Task: estimate the DFT (LDA) result for BaMg2PdPt (#107).
Answer: formation enthalpy -0.7 eV/atom

Q: What does DFT (r2SCAN) give for antiperovskite AlNTi3?
A: The formation enthalpy is -1.0 eV/atom.

Task: estimate the DFT (r2SCAN) result for CaO6Si2Ti (#15).
Answer: formation enthalpy -3.0 eV/atom

Q: What does DFT (PBE) give for Na4HCl3 (Pm-3m)?
A: The formation enthalpy is -1.4 eV/atom.

Task: estimate the DFT (PBEsol) result for Hf2Nb3 (#69) (remark: doubtful: it includes the strain energy of another functional's geometry).
Answer: formation enthalpy 0.1 eV/atom

Task: estimate the PET-OMAD-S (machine-learned potential) result for Rb4IBr3 (Pm-3m).
Answer: formation enthalpy -1.8 eV/atom

Task: estimate the DFT (LDA) result for N4NbZr3 (#221) (remark: doubtful: it includes the strain energy of another functional's geometry).
Answer: formation enthalpy -2.0 eV/atom

Task: estimate the r2SCAN+D4 result for O4PtU (#12).
Answer: formation enthalpy -2.3 eV/atom

Task: estimate the DFT (r2SCAN) result for Nb2Ni3Sn3Zn (#119).
Answer: formation enthalpy -0.2 eV/atom

Q: What does DFT (r2SCAN) give for KB2PO6 (P1)?
A: The formation enthalpy is -2.5 eV/atom.

Task: estimate the RPBE result for CaLi2O4Pb (#121).
Answer: formation enthalpy -1.8 eV/atom

Q: What does DFT (PBE) give for CoIn5La (#123)?
A: The formation enthalpy is -0.3 eV/atom.

Task: estimate the DFT (r2SCAN) result for NNi3Sn (#221).
Answer: formation enthalpy 0.0 eV/atom

Task: estimate the DFT (r2SCAN) result for HfK4O6Ti (#8).
Answer: formation enthalpy -2.7 eV/atom

Q: What does RPBE give for Al5MoTi2 (#123)?
A: The formation enthalpy is -0.3 eV/atom.

Q: What does DFT (r2SCAN) give for Sc2MoC2N (P63/mmc)?
A: The formation enthalpy is -1.0 eV/atom.